PtZrGe [Pnma, No. 62], (210) facet by BEEF-vdW, on RPBE's structures -> O adsorption energy (BEEF-vdW) -1.19 eV, E_ads of OOH (BEEF-vdW) 1.90 eV, ΔE_O* − ΔE_OOH* (BEEF-vdW) -3.09 eV
ZrSe2 on MoS2 by r²SCAN+rVV10 -> binding energy Eb 15.8 meV/Å^2, interlayer distance d 3.33 angstrom, interface dipole Δ 0.0323 eV
rhombohedral yttrium oxide fluoride [R-3m, No. 166] by r2SCAN -> average QTAIM charge of Y 2.29 e, average QTAIM charge of O -1.44 e, average QTAIM charge of F -0.85 e
AlW3V8 [R3m, No. 160] by r2SCAN -> interband ε2 at 3 eV 23, interband ε2 at 5 eV 16